Computed values

[r²SCANh] triclinic Al₃AgS₅ (P1, triclinic): cell volume (9 atoms) = 192.1 Å³, volume per atom = 21.34 Å³
[HSE06+D3(BJ)] monoclinic PSI (C2/m, monoclinic): cell volume V = 286.5 Å³, number of formula units Z = 4
[DFT-PBE] tetragonal RuTiSr₂O₆ (P4/mmm, tetragonal): volume of the unit cell = 122.5 Å³, number of formula units Z = 1, volume per atom = 12.25 Å³
[GAM] ZnS (P42/mnm): unit cell volume = 173.7 Å³, number of formula units Z = 4
[DFT (LDA)] monoclinic palladium(II) selenite (PdSeO₃) (P2₁/m, monoclinic): unit cell volume = 136.5 Å³, number of formula units Z = 2
[DFT-PBE] trigonal CuAl₂ (P3̄m1, trigonal): unit cell volume (3 atoms) = 44.38 Å³
[DFT-r2SCAN] rhombohedral Fe₉Mo₂Ta (R3̄m, rhombohedral): volume of the unit cell (hexagonal axes) = 466.9 Å³, number of atoms in the cell = 36, volume per atom = 12.97 Å³
[rVV10] orthorhombic Ag₈SiS₆ (Pna2₁, orthorhombic) (remark: it relaxed far from the starting structure): volume of the unit cell (60 atoms) = 1231 Å³
[DFT-r2SCAN] orthorhombic RhPd₂Si (Fmmm, orthorhombic): unit-cell volume = 448.0 Å³, number of atoms in the cell = 32
[DFT-PBEsol] orthorhombic ordered Sc₀.₇₅Al₀.₂₅N (Pmmn, orthorhombic): unit cell volume (16 atoms) = 167.5 Å³, volume per atom = 10.47 Å³
[r²SCAN+U] Li4NiFe3O8 (C2/m): cell volume V (32 atoms) = 286.1 Å³, volume per atom = 8.940 Å³
[r²SCAN+D3] monoclinic Na₂(OH)₂·H₂O (Cm, monoclinic): cell volume V = 152.8 Å³, number of formula units Z = 2, volume per atom = 8.490 Å³
[PW91] hexagonal Ba₂Cs (P6₃/mmc, hexagonal): unit-cell volume (Z = 4) = 791.9 Å³
[rev-vdW-DF2] monoclinic cadmium metasilicate (CdSiO₃) (P2₁/c, monoclinic): unit cell volume = 773.4 Å³, number of atoms in the cell = 60
[DFT-PBEsol] hexagonal AgHf₄N₂S (P6̄m2, hexagonal): volume of the unit cell (8 atoms) = 118.7 Å³
[DFT-PBEsol] cubic TiGe (F4̄3m, cubic): unit cell volume (8 atoms) = 191.0 Å³
[HISS] rhombohedral ordered Mg₀.₅Zn₀.₅SnO₃ (R3, rhombohedral): volume of the unit cell (hexagonal axes) = 334.1 Å³, number of atoms in the cell = 30, volume per atom = 11.14 Å³
[DFT-r2SCAN] hexagonal Nb₃RhSe₆ (P6₃22, hexagonal): cell volume = 398.4 Å³, number of atoms in the cell = 20
[MS2] CaCP2 (R-3m): unit cell volume (hexagonal axes, Z = 3) = 324.9 Å³, volume per atom = 27.08 Å³
[MACE-MPA-0 (machine-learned potential)] tetragonal Cd₆PtSr (P4/mmm, tetragonal): unit cell volume = 208.3 Å³, number of formula units Z = 1, volume per atom = 26.04 Å³
[r²SCAN+rVV10] trigonal BiBaTlCl₆ (P3, trigonal): unit cell volume = 253.0 Å³, number of formula units Z = 1
[DFT-r2SCAN] hexagonal NbScN₂ (P6₃/mmc, hexagonal): unit cell volume = 86.40 Å³, number of formula units Z = 2
[r²SCANh] tetragonal Bi₂SrO₄ (I4/mmm, tetragonal): cell volume (14 atoms) = 252.7 Å³
[DFT-r2SCAN] monoclinic Au₂Y₆Se (P2₁/c, monoclinic): cell volume V (Z = 2) = 504.2 Å³